Q: What does r²SCAN give for Y6BiAs2P3 [C2/m, no. 12]?
A: The interband ε2 (3 eV) is 9.2 and the interband ε2 (5 eV) is 8.8.

Task: estimate the r²SCAN result for TaAuAl [P4/nmm].
Answer: interband ε2 (3 eV) 13 and interband ε2 (5 eV) 15

Task: estimate the r²SCAN result for Ti8C4Bi [C2/m, no. 12].
Answer: interband ε2 (0.5 eV) 58, interband ε2 (0.75 eV) 39, interband ε2 (1 eV) 33, interband ε2 (1.25 eV) 25, interband ε2 (1.5 eV) 21 and interband ε2 (2 eV) 15

Task: estimate the r²SCAN result for the Ta-V-Ga compound Ta2VGa2 [P4/mbm, no. 127].
Answer: interband ε2 (0.5 eV) 50, interband ε2 (0.75 eV) 44, interband ε2 (1 eV) 33, interband ε2 (1.25 eV) 27, interband ε2 (1.5 eV) 23 and interband ε2 (2 eV) 19

Q: What does r²SCAN+rVV10 give for La3NTeSe [P21/m, no. 11]?
A: The interband ε2 (3 eV) is 3.8 and the interband ε2 (5 eV) is 8.0.

Task: estimate the r²SCAN result for the Ca-Pd-Sn compound CaPd4Sn12 [Im-3, no. 204].
Answer: interband ε2 (0.5 eV) 135, interband ε2 (0.75 eV) 89, interband ε2 (1 eV) 56, interband ε2 (1.25 eV) 46, interband ε2 (1.5 eV) 30 and interband ε2 (2 eV) 29

Q: What does r²SCAN give for Sc2BiO (scandium bismuth oxide) [P4/nmm, no. 129]?
A: The interband ε2 (3 eV) is 13 and the interband ε2 (5 eV) is 7.4.

Q: What does r²SCAN give for Sc4NBrCl4 [C2/m, no. 12]?
A: The interband ε2 (0.5 eV) is 0.66, the interband ε2 (0.75 eV) is 10, the interband ε2 (1 eV) is 6.8, the interband ε2 (1.25 eV) is 6.2, the interband ε2 (1.5 eV) is 8.5 and the interband ε2 (2 eV) is 8.4.

Q: What does r²SCAN give for the Mg-Au-Al compound Mg3Au4Al2 [C2/m, no. 12]?
A: The interband ε2 (0.5 eV) is 53, the interband ε2 (0.75 eV) is 43, the interband ε2 (1 eV) is 52, the interband ε2 (1.25 eV) is 30, the interband ε2 (1.5 eV) is 20 and the interband ε2 (2 eV) is 20.

Q: What does r²SCAN give for the Mg-Ag-Ga-Al compound Mg2AgGa2Al2 [C2/m, no. 12]?
A: The interband ε2 (3 eV) is 13 and the interband ε2 (5 eV) is 2.7.

Task: estimate the r²SCAN result for TiMnNiAl [F-43m].
Answer: interband ε2 (0.5 eV) 19, interband ε2 (0.75 eV) 22, interband ε2 (1 eV) 40, interband ε2 (1.25 eV) 39, interband ε2 (1.5 eV) 35 and interband ε2 (2 eV) 24

Task: estimate the r²SCAN result for Y2Co2NiB6 (yttrium cobalt nickel boride) [Cmmm, no. 65].
Answer: interband ε2 (3 eV) 11 and interband ε2 (5 eV) 6.2

Q: What does r²SCAN give for the Y-Zr-Pt compound Y3ZrPt12 [P4/mmm, no. 123]?
A: The interband ε2 (3 eV) is 22 and the interband ε2 (5 eV) is 11.

Task: estimate the r²SCAN result for YNi3ZnAl [P2/m].
Answer: interband ε2 (0.5 eV) 80, interband ε2 (0.75 eV) 38, interband ε2 (1 eV) 28, interband ε2 (1.25 eV) 25, interband ε2 (1.5 eV) 20 and interband ε2 (2 eV) 15

Q: What does r²SCAN give for the Ba-Rh-Ir compound Ba2RhIr [Amm2, no. 38]?
A: The interband ε2 (0.5 eV) is 18, the interband ε2 (0.75 eV) is 15, the interband ε2 (1 eV) is 13, the interband ε2 (1.25 eV) is 11, the interband ε2 (1.5 eV) is 12 and the interband ε2 (2 eV) is 18.

Task: estimate the r²SCAN+rVV10 result for Ba2CaTe2 [P4/mbm].
Answer: interband ε2 (0.5 eV) 7.1, interband ε2 (0.75 eV) 9.0, interband ε2 (1 eV) 9.9, interband ε2 (1.25 eV) 11, interband ε2 (1.5 eV) 7.8 and interband ε2 (2 eV) 4.9